DFT results

Compound & Space group & Case & Functional & Result \\
\hline
Er$_{2}$Cu(SO$_{4}$)$_{2}$(TeO$_{3}$)$_{2}$ & P$\bar{1}$, triclinic & - & r2SCAN+U & EFG V$_{zz}$ (S) -1.72 ×10²¹ V/m²; asymmetry parameter η of the S EFG tensor 0.84; magnitude of e²qQ/h at the S site 2.89 MHz; highest ν$_{NQR}$(S) 1.61 MHz \\
CaZnF$_{5}$ & C2/c, monoclinic & - & r²SCAN & computed VBM-to-CBM gap of the insulating spin channel 7.59 eV \\
Ba$_{4}$SrAl$_{5}$Sn & P$\bar{6}$m2, hexagonal & - & r²SCAN & N(E$_{F}$) 0.24 per eV per atom \\
MgSe$_{2}$O$_{5}$(001) slab & Pbcn, orthorhombic & top layer Se, then O, from the bulk band edges & r²SCAN & E$_{vac}$ − E$_{VBM}$ 5.9 eV \\
wurtzite GaAs & P6$_{3}$mc, hexagonal & biaxial ε$_{∥}$ = +1.5%, (11$\bar{2}$0) plane & HSE06 & lowest optical phonon frequency at Γ (imaginary shown as negative) 63.03 1/cm \\
MnGaNbO$_{6}$ & P4$_{2}$nm, tetragonal & absolute temperature 600 K & r2SCAN+U & third- to second-order force ratio F$_{3}$/F$_{2}$ in percent at classical thermal displacements 19; four-phonon percentage of the total scattering rate of heat-carrying phonons 11; tunnelling contribution as a percentage of thermal conductivity 22 \\
monoclinic Ba2Se6Tl2U & C2/m, No. 12 & - & r2SCAN+rVV10 & formation energy from the elements -1.4 eV atom⁻¹ \\
MgO & Fm$\bar{3}$m, cubic & complex formed by a vacant Mg site and a Ti dopant on a Mg site & r²SCAN & binding energy E$_{b}$ (Ti$_\text{Mg}^{2+}$ + Va$_\text{Mg}^{0}$ ⇌ (Ti$_\text{Mg}$–Va$_\text{Mg}$)$^{2+}$, energy released on pairing) 0.66 eV; binding energy E$_{b}$ (Ti$_\text{Mg}^{2+}$ + Va$_\text{Mg}^{-}$ ⇌ (Ti$_\text{Mg}$–Va$_\text{Mg}$)$^{+}$, energy released on pairing) 1.32 eV; binding energy E$_{b}$ (Ti$_\text{Mg}^{2+}$ + Va$_\text{Mg}^{2-}$ ⇌ (Ti$_\text{Mg}$–Va$_\text{Mg}$)$^{0}$, energy released on pairing) 2.01 eV; binding energy E$_{b}$ (Ti$_\text{Mg}^{+}$ + Va$_\text{Mg}^{2-}$ ⇌ (Ti$_\text{Mg}$–Va$_\text{Mg}$)$^{-}$, energy released on pairing) 1.10 eV; binding energy E$_{b}$ (Ti$_\text{Mg}^{0}$ + Va$_\text{Mg}^{2-}$ ⇌ (Ti$_\text{Mg}$–Va$_\text{Mg}$)$^{2-}$, energy released on pairing) 0.18 eV \\
Rh$_{2}$NiCuAl$_{4}$ & Amm2, orthorhombic & at 5 gigapascals & PBEsol & electronic density of states near the Fermi level (within about 0.2 eV) 0.372 states/eV per atom \\
CoNi4Rh2Ir & P2/m & - & HSE06 & computed bandgap 0.0 eV \\
ScVO$_{2}$(SeO$_{3}$)$_{2}$ & P2$_{1}$/c, monoclinic & Si dopant on a vanadium site & HSE06 & (0/-) level relative to the valence band maximum 2.09 eV; (0/-) level's depth below the conduction band minimum 1.87 eV \\
Ba$_{2}$Au$_{6}$Tl$_{5}$In & Pm, monoclinic & - & PBEsol & electronic density of states near the Fermi level (within about 0.4 eV) 0.394 states/eV per atom \\